Calculated properties

TiCu2Ni2 [I4/mmm]
functional: MACE-MPA-0 (machine-learned potential)
mean atomic volume: 12.5 Å³ per atom

La6MoO12 [R-3]
functional: r2SCAN
stiffness matrix element C11: 203 GPa
stiffness matrix element C12: 105 GPa
stiffness matrix element C13: 86.6 GPa
stiffness matrix element C33: 212 GPa
stiffness matrix element C44: 53.8 GPa
stiffness matrix element C14: -0.2 GPa

melilite-type MnSr₂Ge₂OS₆, In_Ge defect, 1 in every 8 substituted
functional: DD-r2SCANH
remark: not the ground state
net magnetic moment of the simulation cell (spin only): 19 μB
maximum atom-resolved spin moment: 4.422 μB

β-Al0.5Ga1.5O3/β-Al0.25In0.25Ga1.5O3 on β-Al0.5Ga1.5O3(−201)
functional: a dielectric-dependent hybrid + SOC
remark: this method failed a lab check: barrier for holes
ΔEv (β-Al₀.₅Ga₁.₅O₃ relative to β-Al₀.₂₅In₀.₂₅Ga₁.₅O₃): -0.142 eV

Zn₃TiZr₁₂ [P4/mmm]
functional: r2SCAN
main component Vzz of the EFG tensor at Ti: -2.13 ×10²¹ V/m²
Ti-site field-gradient asymmetry parameter: 0.00
Ti quadrupolar coupling constant CQ (absolute value): 12.7 MHz
position of the highest-frequency peak in the titanium NQR spectrum: 2.73 MHz

CrMn₅O₁₂ [C2/m], at 300 kelvin
functional: r2SCAN+U+rVV10
phonon frequency below which 50% of the heat is carried: 146 cm^-1
phonon frequency below which 90% of the heat is carried: 316 cm^-1

Al₅Pd₆ [Immm]
functional: r2SCAN
mean atomic volume: 14.8 Å³ per atom

Y2GeS5 [P21/c]
functional: HSE06
calculated minimum direct band gap: 3.01 eV
bandgap calculated with spin–orbit coupling (SOC): 2.86 eV

LaMgAu4In2 [R-3m]
functional: r2SCAN
G-modulus: 25.8 GPa
modulus of elasticity: 70.2 GPa
Poisson's ratio: 0.36
density ρ: 11.4 g/cm³
bulk modulus (K): 79.9 GPa
universal elastic anisotropy index: 1.5

Ba3PbS4 [Pm-3m]
functional: DD-RSH-CAM with spin-orbit coupling
calculated energy by which the lowest direct gap exceeds the band gap with the DD-RSH-CAM functional: 0.00 eV

C₁₀H₈N₄O₂ [P1̄]
functional: r2SCAN + SOC
spin splitting of the valence band: 0.00 meV
spin-splitting parameter α of the valence band: 0.00 eV Å
conduction band spin-splitting energy: 0.00 meV
spin-splitting parameter α of the conduction band: 0.00 eV Å

AlRu₇ [Fm3̄m]
functional: r2SCAN
remark: doubtful
average DOS within approximately ±0.2 eV of the Fermi level: 1.123 states/eV per atom

GaFe₄Ti₅ [P4/mmm]
functional: r2SCAN
wavelength of the reflectance dip: 440 nm
reflectivity at the bottom of the spectral dip: 48 %

AuGdBaSe₃ [Cmcm]
functional: HSE06
calculated minimum direct band gap: 2.23 eV
bandgap calculated with spin–orbit coupling (SOC): 1.90 eV

Ga₂TeS₂ [I4₁md]
functional: r2SCAN
E_f: -0.70 eV per atom

Sc2PtAuGe2 [P3m1]
functional: PBEsol + SOC
unscreened plasma frequency: 3.5 eV
⟨v_F²⟩^(1/2): 0.52 ×10⁶ m/s
density of states at the Fermi level for both spins: 0.31 per eV per atom
total e–ph coupling constant: 0.28
electron-phonon coupling parameter for transport: 0.30
median phonon energy weighted by α_tr²F(ω)/ω: 14 meV